First-principles data

Within r²SCAN, RuY$_3$Ge$_2$ in Pnma, no. 62 is found to have a volume per atom of 23.0 Å^3/atom.
Sn$_2$Co$_3$ in Pnma, no. 62 was studied in r²SCAN, where its volume per atom equals 15.3 Å^3/atom.
Tb$_2$PrK$_3$Se$_6$ in C2/m, no. 12 was studied in r2SCAN+rVV10, where its volume per atom equals 29.4 Å^3/atom.
La2Rh4NiPdB2 in I4/mmm (+3% uniaxial strain along [001]) was studied in GGA-PBEsol, where its volume per atom equals 15.1 Å^3/atom.
NbLi$_4$O$_4$ in I4/m, no. 87 was studied in r²SCAN, where its volume per atom equals 10.6 Å^3/atom.
Sn$_2$Co$_2$Ca$_2$C in C2/m, no. 12 was studied in r²SCAN, where its volume per atom equals 19.4 Å^3/atom.
Within MACE-MPA-0 (machine-learned potential), CoRh$_5$ in P4/mmm, no. 123 (-1% [001] uniaxial strain) is found to have a volume per atom of 13.7 Å^3/atom.
Pd$_2$CoFe in Pmmm, no. 47 was studied in SevenNet-l3i5 (machine-learned potential), where its volume per atom equals 13.4 Å^3/atom.
MgY$_2$Se in R$\bar{3}$m, no. 166 was studied in r2SCAN+rVV10, where its volume per atom equals 27.0 Å^3/atom.
Within r²SCAN, Ta$_4$GeP$_3$ in C2, no. 5 is found to have a volume per atom of 16.2 Å^3/atom.
BiAu$_2$Sb in R$\bar{3}$m, no. 166 was studied in r2SCAN+rVV10, where its volume per atom equals 23.9 Å^3/atom.
Hg2ZnS3 in Cmc21 was studied in r²SCAN, where its volume per atom equals 23.6 Å^3/atom.
Sc$_6$CoBr$_{10}$ in P$\bar{1}$, no. 2 was studied in r2SCAN+rVV10, where its volume per atom equals 26.0 Å^3/atom.
Within r²SCAN, PdKRbTeO$_5$ in Pmmn, no. 59 is found to have a volume per atom of 15.1 Å^3/atom.
iron digermanide in I4/mcm, no. 140 was studied in MACE-MPA-0 (machine-learned potential), where its volume per atom equals 14.6 Å^3/atom.
Within r2SCAN+rVV10, RuTiBiO$_6$ in P312, no. 149 is found to have a volume per atom of 12.5 Å^3/atom.
Within r2SCAN+U, ScFeO$_3$ in P6$_3$cm, no. 185 is found to have a volume per atom of 11.1 Å^3/atom.
Within r2SCAN+rVV10, YAgAsBr in P-3m1 is found to have a volume per atom of 25.4 Å^3/atom.
AuLa$_2$Ge in Fm$\bar{3}$m, no. 225 was studied in HSE, where its volume per atom equals 27.0 Å^3/atom.
SrEuAg2Sb2 in P-3m1 was studied in r2SCAN+rVV10, where its volume per atom equals 27.3 Å^3/atom.
Within HISS+SOC, AgCuZrMg in F$\bar{4}$3m, no. 216 is found to have a volume per atom of 17.7 Å^3/atom.
TiZr$_2$HfC$_2$N$_2$ in Cmmm, no. 65 was studied in GGA-PBEsol, where its volume per atom equals 11.5 Å^3/atom.
MoTaC$_2$ in P$\bar{6}$, no. 174 was studied in WC, where its volume per atom equals 11.4 Å^3/atom.
Within EAM (force field), CuCo$_3$Zr$_8$ in C222, no. 21 (biaxially strained by -1% in the (010) plane) is found to have a volume per atom of 17.9 Å^3/atom.